Computed values

yttrium orthoaluminate (space group R-3c, No. 167), in the unit cell of PrAlO<sub>3</sub> by HSE06 -> calculated smallest valence-to-conduction band gap at the same k-point 6.803 eV
Zr3PdPt2In2Ga (space group Amm2), (010) surface, ending in half a plane of ZrPdGa over In by r²SCAN -> half the trace of the surface stress tensor (tensile positive) 1.5 N/m
ZnHg<sub>2</sub>Cd<sub>3</sub>S<sub>6</sub> (space group P3m1, No. 156) by PBEsol -> a-axis length 4.072 Å, unit-cell parameter c 20.08 Å, crystallographic density D<sub>x</sub> 5.738 g/cc, average distance from each atom to its closest neighbor 2.478 Å
Y3PdAu2In3 (space group P-62m) by r²SCAN -> volume-normalized absorption cross section of a small nanosphere in water (400–700 nm) 15 μm²/μm³, volume-normalized absorption cross section of a small nanosphere in water (700–1350 nm) 4.9 μm²/μm³
AlGaCdSe<sub>3</sub>Te (space group P1, No. 1) by r²SCAN -> lowest q = 0 optical phonon frequency ν<sub>opt</sub> (minus sign if imaginary) 58.51 1/cm, relative permittivity ε<sub>r</sub> (electronic contribution, averaged over directions) 6.420, zero-frequency electronic refractive index (directional average) 2.534
CrMnNa<sub>2</sub>Te<sub>4</sub> (space group P2/m, No. 10) by r²SCAN+rVV10 -> ΔH<sub>f</sub> -0.7 eV per atom
AlAuAg<sub>14</sub> (space group Amm2, No. 38) by r²SCAN -> closest Ag–Ag contact distance 2.85 Å, nearest-neighbour Ag–Al distance 2.86 Å, nearest-neighbour Au–Al distance 2.87 Å
InAg<sub>2</sub>AsS<sub>4</sub> (space group Fmm2, No. 42) by r²SCAN -> V/N 23 Å³ per atom
Zn<sub>3</sub>Hg<sub>2</sub>STe<sub>4</sub> (space group R3m, No. 160) by PET-OMAD-S+D3(BJ) (machine-learned potential) -> lowest q = 0 optical phonon frequency ν<sub>opt</sub> (minus sign if imaginary) 16.26 1/cm
VNbO<sub>5</sub> (space group Cm, No. 8) by r²SCAN -> G 45 GPa, tensile modulus 120 GPa
MgBa<sub>2</sub>PoO<sub>6</sub> (space group Fm-3m, No. 225) by r²SCAN -> ΔH<sub>f</sub> -2.3 eV per atom
UTlK<sub>2</sub>Br<sub>6</sub> (space group C2/m, No. 12) by r²SCAN+U -> μ_0M_s 0.087 T
CuPt<sub>2</sub>Co<sub>4</sub>(11-20) surface (space group R-3m, No. 166), 6.5 Å slab by PBEsol -> net spin moment 1.2 μB per atom
oP10-chromium tetraboride by r²SCAN -> intraband plasma frequency Ω<sub>p</sub> 2.2 eV, rms electron speed at E<sub>F</sub> 0.43 ×10⁶ m/s, electron–phonon coupling-weighted log-average phonon energy ħω_log 55 meV, ħω̄_2 65 meV, λ⟨(ħω)²⟩ 420 meV², phonon energy ħω where cumulative λ(ω) reaches λ/2 56 meV
In<sub>3</sub>Ag<sub>2</sub>RhMg<sub>3</sub> (space group P-62m, No. 189) by r²SCAN -> Rh 4d contribution to N(E<sub>F</sub>) in states per eV per Rh atom 0.52, Ag 4d contribution to N(E<sub>F</sub>) in states per eV per Ag atom 0.026, In 5s contribution to N(E<sub>F</sub>) in states per eV per In atom 0.070, In 5p contribution to N(E<sub>F</sub>) in states per eV per In atom 0.36
ZnSr<sub>2</sub>Ge<sub>2</sub>O<sub>7</sub> (space group P-42<sub>1</sub>m, No. 113), p-type carriers by r²SCAN + spin-orbit coupling (remark: The holes are so heavy that they may hop rather than move in bands, which the calculation assumes) -> Seebeck coefficient S at T = 300 K and doping concentration 1e+18 cm⁻³ 750 uV/K, Seebeck coefficient S at T = 300 K and doping concentration 1e+19 cm⁻³ 552 uV/K, Seebeck coefficient S at T = 300 K and doping concentration 1e+20 cm⁻³ 355 uV/K, Seebeck coefficient S at T = 300 K and doping concentration 1e+21 cm⁻³ 172 uV/K
beta-lithium phosphate, manganese substitutional on lithium, on the 4b lattice site at 0.25, 0.33, 0.5 by r²SCAN with HSE06 band edges (remark: further charges may be stable) -> zero-phonon line for hole capture in charge state -1 6.08 eV, lattice relaxation energy for hole capture by the -1 charge state 2.08 eV, photoluminescence peak energy for radiative recombination of a valence-band hole with the defect in charge state -1 4.00 eV, PL band width W(300 K) for hole capture by the -1 state 0.91 eV
Cu<sub>4</sub>GeP<sub>10</sub> (space group R3m, No. 160) by r²SCAN -> E_above_hull 24 meV per atom, crystal binding energy relative to isolated atoms 3.69 eV per atom, crystallographic density D<sub>x</sub> 3.91 g/cc
In<sub>2</sub>NiSe<sub>4</sub> (space group P1, No. 1), T = 300 K by r²SCAN+rVV10 -> lattice thermal conductivity along the a axis 1.9 W/m-K, phonon thermal conductivity along b 2.0 W/m-K, κ<sub>L</sub>,c 2.2 W/m-K
AlInAg<sub>2</sub>Te<sub>4</sub> (space group I-4, No. 82), nitrogen substitutional on tellurium by HSE06 -> acceptor ionization energy (1−/0) 0.05 eV, transition level ε(1−/0) measured down from the CBM 1.48 eV
YPb<sub>2</sub>SbO<sub>6</sub> (space group C2/m, No. 12) by r²SCAN -> elastic tensor component C<sub>46</sub> -26.4 GPa
RbCs<sub>2</sub>As (space group P6<sub>3</sub>/mmc, No. 194) by HSE06 -> calculated direct gap E<sub>g</sub>^dir 0.77 eV, calculated band gap with SOC 0.49 eV
PaSr<sub>2</sub>Na<sub>3</sub>S<sub>6</sub> (space group C2/m, No. 12) by HSE06 -> calculated direct gap E<sub>g</sub>^dir 3.36 eV, calculated band gap with SOC 3.28 eV, calculated spin-orbit-corrected direct band-gap energy 3.28 eV
La in place of Ti at the interface of TiSi(010) on Si(110), 0.8×10¹⁴ per cm² by r²SCAN (remark: an idealized interface; this method failed its lab check) -> n-SBH shift relative to the undoped interface -0.01 eV